Task: estimate the DFT (r2SCAN) result for monoclinic RbNiVS3 (rubidium nickel vanadium sulfide) (space group P2_1/m, #11).
Answer: field gradient Vzz (Rb) -5.53 ×10²¹ V/m², field gradient's asymmetry (Rb) 0.56, quadrupole coupling size (Rb) 17.9 MHz, highest NQR line (Rb) 9.38 MHz, field gradient Vzz (Ni) -1.41 ×10²¹ V/m² and field gradient's asymmetry (Ni) 0.56

Task: estimate the DFT (r2SCAN) result for monoclinic Bi5Ru2O12 (bismuth ruthenium oxide) (space group C2/m, #12).
Answer: field gradient Vzz (Ru) -1.76 ×10²¹ V/m², field gradient's asymmetry (Ru) 0.41, quadrupole coupling size (Ru) 19.5 MHz and highest NQR line (Ru) 5.68 MHz

Q: What does DFT (r2SCAN) give for orthorhombic Zn4Ta2O9 (zinc tantalum oxide) (space group Pbcn, #60)?
A: The field gradient Vzz (Ta) is 8.10 ×10²¹ V/m², the field gradient's asymmetry (Ta) is 0.65, the quadrupole coupling size (Ta) is 621 MHz and the highest NQR line (Ta) is 127 MHz.

Q: What does DFT (r2SCAN) give for tetragonal Cr2FeB2 (chromium iron boride) (space group P4/mbm, #127)?
A: The field gradient Vzz (Cr) is 0.98 ×10²¹ V/m², the field gradient's asymmetry (Cr) is 0.92, the quadrupole coupling size (Cr) is 3.55 MHz, the highest NQR line (Cr) is 2.01 MHz, the field gradient Vzz (Fe) is 1.26 ×10²¹ V/m² and the field gradient's asymmetry (Fe) is 0.00.